First-principles data

1. Ra₃Al₂Ge₂ [Immm]: r2SCAN Ra 6d projected DOS at the Fermi level (states/eV per Ra atom) 0.53, Al 3p projected DOS at the Fermi level (states/eV per Al atom) 0.29, Ge 4s projected DOS at the Fermi level (states/eV per Ge atom) 0.008, Ge 4p projected DOS at the Fermi level (states/eV per Ge atom) 0.16
2. Nb₆PtAg [Pm3̄]: r2SCAN Nb 4d projected DOS at the Fermi level (states/eV per Nb atom) 1.29, Pt 5d projected DOS at the Fermi level (states/eV per Pt atom) 0.48, Ag 4d projected DOS at the Fermi level (states/eV per Ag atom) 0.18
3. Ti₃Ni₂Pd₃ [Immm]: r2SCAN Ti 3d projected DOS at the Fermi level (states/eV per Ti atom) 1.04, Ni 3d projected DOS at the Fermi level (states/eV per Ni atom) 0.49, Pd 4d projected DOS at the Fermi level (states/eV per Pd atom) 0.21
4. SrMg₂CrH₈ [P3̄m1]: r2SCAN Sr 4d projected DOS at the Fermi level (states/eV per Sr atom) 0.075, Cr 3d projected DOS at the Fermi level (states/eV per Cr atom) 1.27, H 1s projected DOS at the Fermi level (states/eV per H atom) 0.013
5. TlCu₂MnS₄ [I4̄2m]: r2SCAN Tl 6s projected DOS at the Fermi level (states/eV per Tl atom) 0.015, Tl 6p projected DOS at the Fermi level (states/eV per Tl atom) 0.037, Cu 3d projected DOS at the Fermi level (states/eV per Cu atom) 0.48, Mn 3d projected DOS at the Fermi level (states/eV per Mn atom) 0.33, S 3p projected DOS at the Fermi level (states/eV per S atom) 0.36
6. Ba₂MgGa₃Sn₄ [P4̄m2]: r2SCAN Ba 5d projected DOS at the Fermi level (states/eV per Ba atom) 0.21, Ga 4s projected DOS at the Fermi level (states/eV per Ga atom) 0.11, Ga 4p projected DOS at the Fermi level (states/eV per Ga atom) 0.18, Sn 5s projected DOS at the Fermi level (states/eV per Sn atom) 0.053, Sn 5p projected DOS at the Fermi level (states/eV per Sn atom) 0.28
7. ScCoPtIn [F4̄3m]: r2SCAN Sc 3d projected DOS at the Fermi level (states/eV per Sc atom) 0.40, Co 3d projected DOS at the Fermi level (states/eV per Co atom) 0.18, Pt 5d projected DOS at the Fermi level (states/eV per Pt atom) 0.11, In 5s projected DOS at the Fermi level (states/eV per In atom) 0.027, In 5p projected DOS at the Fermi level (states/eV per In atom) 0.23
8. La₅Bi₄As [I4/mmm]: r²SCAN+rVV10 La 5d projected DOS at the Fermi level (states/eV per La atom) 0.072, La 4f projected DOS at the Fermi level (states/eV per La atom) 0.020, Bi 6s projected DOS at the Fermi level (states/eV per Bi atom) 0.00, Bi 6p projected DOS at the Fermi level (states/eV per Bi atom) 0.078, As 4s projected DOS at the Fermi level (states/eV per As atom) 0.00, As 4p projected DOS at the Fermi level (states/eV per As atom) 0.025
9. Mo₂RuB₂ [Pnnm]: r2SCAN Mo 4d projected DOS at the Fermi level (states/eV per Mo atom) 0.89, Ru 4d projected DOS at the Fermi level (states/eV per Ru atom) 1.10, B 2p projected DOS at the Fermi level (states/eV per B atom) 0.11
10. Rb₂Tl₂Te₃ [C2/m]: r²SCAN+rVV10 Tl 6s projected DOS at the Fermi level (states/eV per Tl atom) 0.014, Tl 6p projected DOS at the Fermi level (states/eV per Tl atom) 0.004, Te 5s projected DOS at the Fermi level (states/eV per Te atom) 0.001, Te 5p projected DOS at the Fermi level (states/eV per Te atom) 0.032
11. Y₃Co [Pnma]: r2SCAN Y 4d projected DOS at the Fermi level (states/eV per Y atom) 0.94, Co 3d projected DOS at the Fermi level (states/eV per Co atom) 0.54
12. Mg₆Cu₂Zn [Immm]: r2SCAN Cu 3d projected DOS at the Fermi level (states/eV per Cu atom) 0.047, Zn 3d projected DOS at the Fermi level (states/eV per Zn atom) 0.004
13. ordered Ba₀.₅Sr₀.₅Pt₂ [F4̄3m]: r2SCAN Ba 5d projected DOS at the Fermi level (states/eV per Ba atom) 0.41, Sr 4d projected DOS at the Fermi level (states/eV per Sr atom) 0.27, Pt 5d projected DOS at the Fermi level (states/eV per Pt atom) 0.51
14. Sr₃Mg₂Ga₉ [Immm]: r2SCAN Sr 4d projected DOS at the Fermi level (states/eV per Sr atom) 0.37, Ga 4s projected DOS at the Fermi level (states/eV per Ga atom) 0.071, Ga 4p projected DOS at the Fermi level (states/eV per Ga atom) 0.28
15. Zr₅W [Cm]: r2SCAN Zr 4d projected DOS at the Fermi level (states/eV per Zr atom) 1.08, W 5d projected DOS at the Fermi level (states/eV per W atom) 0.63
16. SrCu₃Pd₄O₁₂ [Im3̄]: r²SCAN+U Sr 4d projected DOS at the Fermi level (states/eV per Sr atom) 0.012, Cu 3d projected DOS at the Fermi level (states/eV per Cu atom) 0.14, Pd 4d projected DOS at the Fermi level (states/eV per Pd atom) 0.094, O 2p projected DOS at the Fermi level (states/eV per O atom) 0.13
17. Ca2PdGa7 [P-4m2]: r2SCAN Ca 3d projected DOS at the Fermi level (states/eV per Ca atom) 0.23, Pd 4d projected DOS at the Fermi level (states/eV per Pd atom) 0.23, Ga 4s projected DOS at the Fermi level (states/eV per Ga atom) 0.050, Ga 4p projected DOS at the Fermi level (states/eV per Ga atom) 0.25
18. Nb₂V₃Ni [P6₃/mmc]: r2SCAN Nb 4d projected DOS at the Fermi level (states/eV per Nb atom) 1.03, V 3d projected DOS at the Fermi level (states/eV per V atom) 1.08, Ni 3d projected DOS at the Fermi level (states/eV per Ni atom) 0.82
19. Ba2Cu4Zn5 [C2/m]: r2SCAN Ba 5d projected DOS at the Fermi level (states/eV per Ba atom) 0.85, Cu 3d projected DOS at the Fermi level (states/eV per Cu atom) 0.080, Zn 3d projected DOS at the Fermi level (states/eV per Zn atom) 0.006
20. Sm₈CrTe₁₃Cl [Cmc2₁]: r²SCAN+rVV10 Sm 5d projected DOS at the Fermi level (states/eV per Sm atom) 0.028, Cr 3d projected DOS at the Fermi level (states/eV per Cr atom) 0.009, Te 5s projected DOS at the Fermi level (states/eV per Te atom) 0.001, Te 5p projected DOS at the Fermi level (states/eV per Te atom) 0.065, Cl 3p projected DOS at the Fermi level (states/eV per Cl atom) 0.003
21. NaLi4Pa3Se8 [R-3m]: r2SCAN Pa 6d projected DOS at the Fermi level (states/eV per Pa atom) 0.57, Pa 5f projected DOS at the Fermi level (states/eV per Pa atom) 1.41, Se 4p projected DOS at the Fermi level (states/eV per Se atom) 0.049
22. TiFeSb [Pnma]: r2SCAN Ti 3d projected DOS at the Fermi level (states/eV per Ti atom) 0.44, Fe 3d projected DOS at the Fermi level (states/eV per Fe atom) 0.54, Sb 5s projected DOS at the Fermi level (states/eV per Sb atom) 0.005, Sb 5p projected DOS at the Fermi level (states/eV per Sb atom) 0.083
23. ZrTaNb₂Co₂ [Fmm2]: r2SCAN Zr 4d projected DOS at the Fermi level (states/eV per Zr atom) 0.78, Ta 5d projected DOS at the Fermi level (states/eV per Ta atom) 0.94, Nb 4d projected DOS at the Fermi level (states/eV per Nb atom) 0.89, Co 3d projected DOS at the Fermi level (states/eV per Co atom) 0.68
24. Ta₂NiSe₇ [C2/m]: r²SCAN+rVV10 Ni 3d projected DOS at the Fermi level (states/eV per Ni atom) 0.083, Ta 5d projected DOS at the Fermi level (states/eV per Ta atom) 0.22, Se 4p projected DOS at the Fermi level (states/eV per Se atom) 0.084
25. Bi₃Ir₃O₁₁ [Pn3̄]: r2SCAN Bi 6s projected DOS at the Fermi level (states/eV per Bi atom) 0.008, Bi 6p projected DOS at the Fermi level (states/eV per Bi atom) 0.041, Ir 5d projected DOS at the Fermi level (states/eV per Ir atom) 0.64, O 2p projected DOS at the Fermi level (states/eV per O atom) 0.12
26. Sc₃Te [P4/mmm]: r2SCAN Sc 3d projected DOS at the Fermi level (states/eV per Sc atom) 1.05, Te 5s projected DOS at the Fermi level (states/eV per Te atom) 0.002, Te 5p projected DOS at the Fermi level (states/eV per Te atom) 0.049
27. Cu₂AgAu₂Zn₂ [C2/m]: r2SCAN Cu 3d projected DOS at the Fermi level (states/eV per Cu atom) 0.070, Ag 4d projected DOS at the Fermi level (states/eV per Ag atom) 0.041, Au 5d projected DOS at the Fermi level (states/eV per Au atom) 0.055, Zn 3d projected DOS at the Fermi level (states/eV per Zn atom) 0.006
28. Sc₄Ir₃Pd [P4/mmm]: r2SCAN Sc 3d projected DOS at the Fermi level (states/eV per Sc atom) 0.28, Ir 5d projected DOS at the Fermi level (states/eV per Ir atom) 0.36, Pd 4d projected DOS at the Fermi level (states/eV per Pd atom) 0.23
29. V3Zn2N [P4132]: r2SCAN V 3d projected DOS at the Fermi level (states/eV per V atom) 0.48, Zn 3d projected DOS at the Fermi level (states/eV per Zn atom) 0.012, N 2p projected DOS at the Fermi level (states/eV per N atom) 0.028
30. Sr₃Al₂Ge₄ [C2/m]: r2SCAN Sr 4d projected DOS at the Fermi level (states/eV per Sr atom) 0.022, Al 3p projected DOS at the Fermi level (states/eV per Al atom) 0.004, Ge 4s projected DOS at the Fermi level (states/eV per Ge atom) 0.001, Ge 4p projected DOS at the Fermi level (states/eV per Ge atom) 0.017
31. Hf₂ZrSb [Cmcm]: r2SCAN Hf 5d projected DOS at the Fermi level (states/eV per Hf atom) 0.65, Zr 4d projected DOS at the Fermi level (states/eV per Zr atom) 0.54, Sb 5s projected DOS at the Fermi level (states/eV per Sb atom) 0.012, Sb 5p projected DOS at the Fermi level (states/eV per Sb atom) 0.046
32. Y₂CoIrGa₄ [Amm2]: r2SCAN Y 4d projected DOS at the Fermi level (states/eV per Y atom) 0.77, Co 3d projected DOS at the Fermi level (states/eV per Co atom) 1.43, Ir 5d projected DOS at the Fermi level (states/eV per Ir atom) 0.47, Ga 4s projected DOS at the Fermi level (states/eV per Ga atom) 0.042, Ga 4p projected DOS at the Fermi level (states/eV per Ga atom) 0.38